DFT results

When Zn4OS3 (space group P-43m) is calculated with HSE, the unit cell volume (Z = 1) is 141.3 Å³ and the volume per atom is 17.66 Å³.
We ran r2SCAN+rVV10 on Zn(OH)2 (space group Aea2) and found that its unit cell volume is 180.0 Å³, its number of atoms in the cell is 20 and its volume per atom is 9.000 Å³.
We ran r²SCAN on Ca2Ga2O5 (space group Fmmm) and found that its cell volume V (Z = 8) is 877.3 Å³.
We ran GGA-PBEsol on C16N8H48Br3Cl (space group P1) and found that its unit cell volume (Z = 1) is 681.0 Å³.
We ran GGA-PBEsol on BeZn3Se4 (space group P-43m) and found that its unit cell volume is 167.1 Å³ and its number of formula units Z is 1.
When Sc2GaN3 (space group P63mc) is calculated with r²SCAN, the cell volume is 140.0 Å³ and the number of atoms in the cell is 12.
We ran GGA-PBEsol on AgCu7 (space group Fm-3m) and found that its unit cell volume is 386.0 Å³, its number of formula units Z is 4 and its volume per atom is 12.06 Å³.
When TiNiGeSi (space group Pm) is calculated with MACE-MPA-0 (machine-learned potential), the volume of the conventional unit cell is 114.7 Å³ and the number of formula units Z is 2.
We ran GFN1-xTB (tight binding) on Si2GeN4 (space group P21/m) and found that its cell volume is 165.7 Å³ and its number of atoms in the cell is 14.
When Pd2InO4 (space group I41/a) is calculated with r²SCAN, the conventional cell volume (Z = 4) is 317.5 Å³.
When V2Be (space group I4/mmm) is calculated with GGA-PBE, the volume of the unit cell (6 atoms) is 70.80 Å³.
We ran GGA-PBEsol on CaCu2Si2 (space group I4/mmm) and found that its unit cell volume (10 atoms) is 157.9 Å³.